- cubic Ra₂YTaO₆ in Fm3̄m: PBEsol, Reuss's bound at 300 K PBEsol-calculated K_Reuss at room temperature 142.8 GPa
- rhombohedral RbRhS₂ in R3̄m: DFT-PBE cell volume per atom 21.4 A^3/atom
- trigonal Co₈H in P3̄m1: DFT-r2SCAN mass per unit volume 9.00 g/cm³, cohesion energy 4.42 eV per atom, electronic DOS g(EF) 0.627 per eV per atom
- fergusonite yttrium niobate in C2/c: DFT-PBEsol modulus of rigidity (Hill average) 68.52 GPa, isotropic Young's modulus in the Voigt–Reuss–Hill (VRH) scheme 179.1 GPa, Poisson's ratio (Voigt–Reuss–Hill average) 0.307, polycrystalline longitudinal sound velocity 6.609 km s⁻¹, polycrystalline transverse sound velocity 3.486 km s⁻¹